Calculated properties

Crystal  Space group  System  Method  Remark  Result
KNaEuTaO5  P4/nmm  -  r²SCAN and HSE06  -  maximum polar-mode LO frequency ωLO 849 cm-1
Cu2SnS3 (dicopper tin trisulfide)  Cc  N-on-S substitution (N_S), Wyckoff site 4a, (x, y, z) = (0.37, 0.09, 0.12), atomic chemical potentials minimizing the defect formation energy  r²SCAN with HSE06 band edges  further charges may be stable  formation energy in the -1 charge state with the Fermi level at the valence band maximum 2.44 eV
AgSn2Se4  I-4  -  r²SCAN+rVV10  -  EFG tensor eigenvalue Vzz for Ag 0.76 ×10²¹ V/m²; asymmetry parameter η of the Ag EFG tensor 0.00; EFG tensor eigenvalue Vzz for Se -23.8 ×10²¹ V/m²; asymmetry parameter η of the Se EFG tensor 0.66
Si (100) grown on BaSnO3 (100)  -  -  r²SCAN+rVV10  -  work of separation W_sep 2.47 J/m^2; shortest film–substrate distance 1.64 Å; interface dipole Δ 0.964 eV
Ti5Ru6As  Immm  99Ru Mössbauer spectrum  DFT (r2SCAN)  -  average isomer shift relative to Ru metal -0.16 mm/s
MgGa2S2Te2  C2  -  DFT (r2SCAN)  -  lowest optical-branch frequency at the BZ center (negative for an imaginary mode) 65.43 cm-1; orientationally averaged electronic relative permittivity εr,∞ 6.277; polarization-averaged long-wavelength refractive index 2.505
Ge–Se glass (32 at.% Ge and 68 at.% Se)  -  -  r²SCAN+rVV10  a learned potential made the glass  mass density ρm 4.14 g cm⁻³
Ge0.25Si0.75–Ge0.40625Si0.59375 heterointerface (substrate: Si0.65625Ge0.34375(001))  -  -  HSE06 + spin-orbit coupling  -  band offset CBM(Si0.59375Ge0.40625) − CBM(Si0.75Ge0.25) 0.141 eV; band offset VBM(Si0.75Ge0.25) − VBM(Si0.59375Ge0.40625) -0.124 eV; calculated band gap of Ge0.25Si0.75 0.967 eV; calculated band gap of Ge0.40625Si0.59375 0.984 eV
(100) Nd3RuO7 surface  Amm2  Nd2O3 termination above 2 O, from the bulk band edges  DFT (r2SCAN)  4f levels left out  conduction band minimum below the vacuum level 2.97 eV
Mg2ZnN2  I4/mmm  -  DFT (r2SCAN)  -  energy above the hull (EAH) 62 meV/atom; atomization energy per atom 3.50 eV atom⁻¹; crystallographic density Dx 3.97 g cm⁻³
Ba2SrCu3In9  Fmm2  -  DFT (r2SCAN)  -  volume 25.9 Å3/atom
TiC (titanium(IV) carbide)  P-6m2  -  DFT (LDA)  -  D(E) averaged from about 0.2 eV below to about 0.2 eV above EF 0.180 states/eV per atom